Computed values

orthorhombic Ga₃AuY₂ [Fmmm] by DFT (r2SCAN) => Fermi-level DOS including spin-orbit effects 0.44 per eV per atom
monoclinic Hg₂BiNa₃O₆ [C2/m] by r2SCAN+SOC => energy separation of the spin-split valence bands 0.00 meV, valence-band spin-splitting constant 0.00 eV Å, CB spin splitting 0.00 meV, CB spin-splitting coefficient α 0.00 eV Å
orthorhombic Sc₂SrS₄ [Pnma], antisite Sc on the Sr sublattice (Sc(Sr)) by r2SCAN with HSE06 band edges (remark: further charges may be stable) => zero-phonon line for hole capture in charge state 0 1.89 eV, lattice relaxation energy for hole capture by the 0 charge state 0.35 eV, mean phonon energy of the q → q + 1 hole-capture transition with q = 0 34 meV, lower bound on the electron–phonon coupling strength (Huang–Rhys S) for hole capture at defect charge 0 10.3, ΔE_b (classical, nonradiative hole capture, q = 0) 1.69 eV, photoluminescence peak energy for radiative recombination of a valence-band hole with the defect in charge state 0 1.54 eV
orthorhombic ZnCd₂Se₃ [Imm2] by r2SCAN+rVV10 => density of states effective mass for electrons 0.11 m_e, effective density of states in the conduction band at 300 K 8.6e+17 cm^-3, gap to the next-higher conduction band 2.60 eV, valence-band hole effective mass 0.65 m_e, DOS effective mass m*_DOS (holes) 1.0 m_e, effective density of states in the valence band at 300 K 2.6e+19 cm^-3
(110)-oriented cubic Al₁₂Mn surface [Im3̄], Al-terminated, with 2 Al beneath by DFT (r2SCAN) => surface energy σ 1.30 J/m²
tetragonal Al₄CoFe₃ [P4/mmm], double counting: fixed, bands: r2scan, kelvin: 600 by r2SCAN+DMFT at 600 K with a fixed double counting, paramagnetic => DMFT spectral gap in the paramagnetic state 0.0 eV, largest persistent on-site moment along one axis in the paramagnetic DMFT solution 0.84 μB, maximum root-mean-square z component of the instantaneous local moment in DMFT 1.78 μB
monoclinic LiRb₂BO₃ [C2] by hybrid DFT (HSE06) => computed minimum vertical gap between the valence and conduction bands 5.24 eV, computed band gap with SOC 5.24 eV
cubic SrTl(100) grown on rhombohedral CuInO₂(011̄2) by r2SCAN+rVV10 => shortest interatomic distance across the interface 2.40 Å, interfacial dipole -1.24 eV
monoclinic PtSbSe₄ [C2/m] by r2SCAN+rVV10 => 5d orbital population per Pt atom (occupied states) 8.4, occupied Pt 5d band center relative to the Fermi level -4.62 eV, 5s orbital population per Sb atom (occupied states) 1.8, occupied Sb 5s band center relative to the Fermi level -9.56 eV, 5p orbital population per Sb atom (occupied states) 2.5, 4p orbital population per Se atom (occupied states) 4.3
Sr16Ti15TeO48 [Fm-3m] by hybrid DFT (HSE06) => energy relative to competing phases 34 meV atom⁻¹
rhombohedral FeRh₄ [R3̄m] by DFT (PBEsol) => heat of formation 0.01 eV per atom
KNaTeO3·3H2O [P31c] by DFT (r2SCAN) => density of states effective mass for electrons 3.0 m_e, effective density of states in the conduction band at 300 K 1.3e+20 cm^-3, gap to the next-higher conduction band 0.22 eV, valence-band hole effective mass 4.1 m_e, DOS effective mass m*_DOS (holes) 9.6 m_e, effective density of states in the valence band at 300 K 7.4e+20 cm^-3
LiYS2 [R-3m] by PET-OMat-S (machine-learned potential) => G_VRH 27.26 GPa, E_VRH 68.77 GPa, ν (Hill average) 0.261, aggregate compressional wave velocity V_P 5.092 km s⁻¹, shear sound speed (polycrystalline) 2.894 km s⁻¹, Debye temperature derived from elastic moduli 350.5 K
(100)-oriented tetragonal Pt₂HfMgSr surface [I4̄m2], t_film = 6.5 Å by TM => density of electronic states g(E) within roughly 0.2 eV on either side of the Fermi level 0.512 states/eV per atom
LaPt4In [Cmmm] by DFT (r2SCAN) => unscreened Drude plasma frequency ħω_p 4.37 eV, minimum principal-axis bare plasma energy ħω_p,min 4.20 eV, energy of the lowest plasmon mode 11.44 eV, plasmonic quality factor −ε_1/ε_2 at 633 nm 0.22, fraction of incident sunlight absorbed by an opaque specimen 38 %, luminous transmittance T_lum for a 10 nm thin film 23 %
cubic W₃Mg₂O₈ [P2₁3] by hybrid DFT (HSE06) => computed minimum vertical gap between the valence and conduction bands 2.45 eV, computed band gap with SOC 2.34 eV
NiSc2O5 [P-1] by r2SCAN+U => average volume per atom 11.3 Å³/atom
monoclinic RhCo₂Y₆ [C2/m] by DFT (r2SCAN) => heat of formation -0.22 eV per atom
monoclinic ScYCs₂Te₄ [P2/m] by r2SCAN shifted to the HSE06 gap+SOC => computed absorption onset energy minus bandgap 0.66 eV, photon energy hν at the 10 per micron onset of direct absorption 2.41 eV, 589 nm absorption coefficient due to k-conserving transitions 1.2 per μm, ideal solar cell efficiency for a 0.5 μm thick absorber with direct absorption only 15.2 %
orthorhombic Ti₂ZrPb₃O₉ [Pmm2], Eu incorporated on the Pb sublattice (Eu(Pb)), on the 1a site, fractional coordinates 0, 0, 0 by r2SCAN with HSE06 band edges => zero-phonon line for hole capture in charge state 0 1.72 eV, lattice relaxation energy for hole capture by the 0 charge state 0.57 eV, ΔE_b (classical, nonradiative hole capture, q = 0) 0.57 eV, photoluminescence peak energy for radiative recombination of a valence-band hole with the defect in charge state 0 1.14 eV
Ti6RhAs2 [P-62m] by DFT (r2SCAN) => 4p orbital population per As atom (occupied states) 3.9, occupied As 4p band center relative to the Fermi level -4.14 eV
tetragonal In₂FeO₄ [I4₁/amd] by r2SCAN+U => m_e* 0.27 m_e
orthorhombic La₄O₄Se₂S [Amm2], neutral La-site vacancy (V(La)), La-rich growth, Wyckoff site 2b at x = 0.5, y = 0, z = 0.02 by DFT (r2SCAN) => E_form 10.86 eV
orthorhombic Sn₂CuAgTe₄ [Fmm2] by r2SCAN+rVV10 => elastic shear modulus 11.8 GPa, modulus of elasticity in tension 31.1 GPa, Poisson ratio 0.32, volumetric mass density 6.17 g/cm^3, bulk modulus (K) 17.5 GPa, elastic anisotropy index Aᵁ 6.2
tetragonal C₁₆H₂₀Fe₄MoN₄O₂₀ [I4̄2m] by r2SCAN+rVV10 => density of states effective mass for electrons 11 m_e, effective density of states in the conduction band at 300 K 9.2e+20 cm^-3, energy offset of the next same-spin conduction band 0.39 eV, valence-band hole effective mass 18 m_e, DOS effective mass m*_DOS (holes) 10 m_e, effective density of states in the valence band at 300 K 8e+20 cm^-3
tetragonal Al₂Ir₂NiFeTi₂ [P4̄m2] by DFT (r2SCAN) => electronic DOS at the Fermi energy 0.41 per eV per atom
cubic NiBiSe [P2₁3] by PBEsol+SOC => resistivity ρ at 300 K 45.0 μΩ-cm
CaRuO4 [Pbcn] by DFT (r2SCAN) => bulk modulus B 86 GPa
(110)-oriented tetragonal Sn₂Mg₄Ba surface [P4₂/mnm], terminated by 2 Mg, with Mg₂Sn beneath by DFT (r2SCAN) => electron work function 3.47 eV
Fe5Ni6Ge [C2/m] by r2SCAN+rVV10 => computed bandgap 0.00 eV
orthorhombic AlGaCa₂O₅ [Ima2] by DFT (r2SCAN) => average volume per atom 11.5 Å³/atom
Pb2NbO2(SeO3)2Cl [P21] by DFT (r2SCAN) (remark: without LO-TO splitting) => highest-frequency Γ mode without LO–TO splitting 909 cm-1